With PBEsol+DMFT at 600 K, paramagnetic, we obtain for Ba2TaO4 (I4/mmm) a mass renormalisation factor within DMFT of 1.24, a Sommerfeld coefficient γ per formula unit from DMFT of 7.2 mJ/(mol K²), an instantaneous on-site magnetic moment m$_{inst}$ (DMFT) of 1.423 μ_B, a DMFT persistent local moment of 0.23 μ_B and a band gap of the paramagnetic state from DMFT of 0.0 eV.